DFT results

KTaWO6 in Ima2 by r2SCAN → cohesive energy per atom with spin-orbit coupling (SOC) 6.35 eV per atom
Sc2HfZn6 in P6/mmm by r2SCAN → cohesive energy per atom with spin-orbit coupling (SOC) 2.90 eV per atom
Ca2PtScO6 in P21/c by r2SCAN → cohesive energy per atom with spin-orbit coupling (SOC) 5.57 eV per atom